Calculated properties

MnB4 [Pnnm] was studied in r2SCAN, where its density equals 4.53 g/cm³, its energy above competing phases equals -48 meV/atom, its cohesive energy equals 5.83 eV/atom and its states at Fermi level equals 0.05 per eV per atom. As measured, MnB4 (monoclinic) has a density of 4.45 g/cm³ (theoretical density from lattice).
Within r2SCAN, BaAgAs [P-6m2] is found to have a density of 6.33 g/cm³, an energy above competing phases of 25 meV/atom and a cohesive energy of 3.51 eV/atom.
Within r2SCAN, Sr3CdPb2 [P-3m1] is found to have a density of 6.48 g/cm³, an energy above competing phases of 46 meV/atom, a cohesive energy of 2.61 eV/atom and a states at Fermi level of 0.51 per eV per atom.
Within r2SCAN, LuB2C [Pbam] is found to have a density of 8.59 g/cm³, an energy above competing phases of -27 meV/atom, a cohesive energy of 6.71 eV/atom and a states at Fermi level of 0.18 per eV per atom.
Within r2SCAN, Cs5PdP2 [Cmcm] is found to have a density of 2.85 g/cm³, an energy above competing phases of 54 meV/atom, a cohesive energy of 2.14 eV/atom and a states at Fermi level of 0.66 per eV per atom.
Within r2SCAN, Hf2Ni2Sn [P4/mbm] is found to have a density of 11.82 g/cm³, an energy above competing phases of 42 meV/atom, a cohesive energy of 5.63 eV/atom and a states at Fermi level of 0.37 per eV per atom.
Within PBE, PdAu3Hg2Tl [R-3m] is found to have a density of 14.40 g/cm³, an energy above competing phases of 85 meV/atom, a cohesive energy of 2.16 eV/atom and a states at Fermi level of 0.41 per eV per atom.
Within r2SCAN, BaTiS3 [Cm] is found to have a density of 4.03 g/cm³, an energy above competing phases of 12 meV/atom and a cohesive energy of 5.04 eV/atom.
Within r2SCAN, hcp Ni [P63/mmc] is found to have a density of 9.24 g/cm³, an energy above competing phases of 47 meV/atom, a cohesive energy of 4.61 eV/atom and a states at Fermi level of 1.53 per eV per atom. Experiment gives Ni (Fm-3m) a density of 8.9 g/cm³ (fibre). Experiment gives Ni (fcc, Fm-3m) a cohesive energy of 4.44 eV per atom.
Within r2SCAN+U, VO(OH) [Pnma] is found to have a density of 3.96 g/cm³ and an energy above competing phases of -13 meV/atom. Measurements on it find a density of 4 g/cm³ (montroseite).
Within PBE, LiMn2F5 [P-1] is found to have a density of 3.51 g/cm³, an energy above competing phases of 36 meV/atom and a cohesive energy of 4.35 eV/atom.
Within PBEsol, In2AlPSb2 [I-4m2] is found to have a density of 4.969 g/cm³, a mean distance to the nearest neighbour of 2.628 Å, a lattice constant a of 4.371 Å, a lattice constant c of 18.58 Å and a mean distance from the In site to its 4 nearest neighbours of 2.690 Å.
PbNbS3 [Pc] was studied in PBEsol, where its density equals 5.97 g/cm³ and its states at Fermi level equals 0.62 per eV per atom.
Within r2SCAN+rVV10, PbCdIn2Te4 [C2] is found to have a density of 6.91 g/cm³, an energy above competing phases of 50 meV/atom and a cohesive energy of 2.89 eV/atom.
Within r2SCAN, LaBO3 [R-3c] is found to have a density of 4.69 g/cm³ and a cohesive energy of 7.00 eV/atom. Experiment gives LaBO3 (high-temperature monoclinic, P21/m) a density of 5.06 g/cm³ (directly measured density).
CdRhF7 [Cmcm] was studied in r2SCAN, where its density equals 4.29 g/cm³, its energy above competing phases equals 27 meV/atom and its cohesive energy equals 3.24 eV/atom.
Na3Cr4O8 [R-3m] was studied in r2SCAN, where its density equals 4.21 g/cm³, its energy above competing phases equals 17 meV/atom, its cohesive energy equals 4.93 eV/atom and its states at Fermi level equals 0.13 per eV per atom.
Within r2SCAN, BeCN2 [Fdd2] is found to have a density of 2.13 g/cm³ and a cohesive energy of 5.72 eV/atom.
Within r2SCAN, LiBaZr2F11 [C2/m] is found to have a density of 3.74 g/cm³, an energy above competing phases of 75 meV/atom and a cohesive energy of 5.59 eV/atom.
TiV3O6 [R3] was studied in r2SCAN+U, where its density equals 4.80 g/cm³ and its energy above competing phases equals -3 meV/atom.
CsHgS [I4/mmm] was studied in r2SCAN, where its density equals 4.25 g/cm³.
Within PBE, Hf4Os7Ge6 [Im-3m] is found to have a density of 15.02 g/cm³, an energy above competing phases of 10 meV/atom, a cohesive energy of 6.70 eV/atom and a states at Fermi level of 0.08 per eV per atom.
KYF4 [P4/mmm] was studied in r2SCAN, where its density equals 3.73 g/cm³ and its cohesive energy equals 5.41 eV/atom. Experimentally, KYF4 (phase not stated) has a density of 3.6 g/cm³.
La2NiMnO6 [P21/c] was studied in r2SCAN+U, where its density equals 6.91 g/cm³, its energy above competing phases equals 46 meV/atom and its states at Fermi level equals 0.11 per eV per atom.
matlockite-type BaBrF was studied in r2SCAN, where its density equals 5.13 g/cm³, its energy above competing phases equals -66 meV/atom and its cohesive energy equals 4.86 eV/atom. As measured, BaBrF (P4/nmm) has a density of 4.96 g/cm³ (291 K).
LiAuSe [Cmme] was studied in r2SCAN+rVV10, where its density equals 7.38 g/cm³, its energy above competing phases equals 64 meV/atom and its cohesive energy equals 3.39 eV/atom.
Within r2SCAN, NaAg3Bi2O6 [P6322] is found to have a density of 7.16 g/cm³ and a cohesive energy of 3.48 eV/atom.
Within r2SCAN+rVV10, Cs2ZnCl2F2 [Pnma] is found to have a density of 4.07 g/cm³, an energy above competing phases of 45 meV/atom and a cohesive energy of 3.53 eV/atom.
LiZn2InO4 [Pc] was studied in r2SCAN, where its density equals 5.35 g/cm³, its energy above competing phases equals 36 meV/atom and its cohesive energy equals 4.04 eV/atom.
Within r2SCAN, Mg2Ni2In [P4/mbm] is found to have a density of 5.69 g/cm³, an energy above competing phases of 62 meV/atom, a cohesive energy of 3.15 eV/atom and a states at Fermi level of 0.49 per eV per atom.
Within r2SCAN, Ca4Cu3Be5 [P-6m2] is found to have a density of 3.33 g/cm³, an energy above competing phases of 234 meV/atom, a cohesive energy of 3.12 eV/atom and a states at Fermi level of 0.53 per eV per atom.
Within r2SCAN, Na2CdSn [P63/mmc] is found to have a density of 4.23 g/cm³, an energy above competing phases of -58 meV/atom, a cohesive energy of 1.90 eV/atom and a states at Fermi level of 0.06 per eV per atom.